Computed values

InSiS3 (R-3, no. 148), bands: hse06, direction: fastest, kelvin: 300, field: 100, length: 50, mass: 0.325 by ensemble Monte Carlo (on r²SCAN's valleys corrected by HSE06, with an input set by hand) (remark: with an input chosen by hand) -> mean velocity of electrons over their first 50 nm at 100 kV/cm 0.891 10⁷ cm/s, electron mobility along the field by Monte Carlo 130 cm²/(V s)